DFT results

## La₃Cu₄Ga₇ [C2/m, no. 12]
r2SCAN meta-GGA results
occupation n_5d per La atom: 2.3
lanthanum 5d band centre (filled states only, Fermi level at zero): -2.51 eV
occupation n_4f per La atom: 0.2
lanthanum 4f band centre (filled states only, Fermi level at zero): -1.70 eV
occupation n_3d per Cu atom: 9.7
copper 3d band centre (filled states only, Fermi level at zero): -3.09 eV

## Ba2RhAu3Sn4 [P-4m2]
r2SCAN meta-GGA results
occupation n_5p per Ba atom: 6.0
barium 5p band centre (filled states only, Fermi level at zero): -13.72 eV
occupation n_4d per Rh atom: 8.6
rhodium 4d band centre (filled states only, Fermi level at zero): -1.94 eV
occupation n_5d per Au atom: 9.7
gold 5d band centre (filled states only, Fermi level at zero): -5.00 eV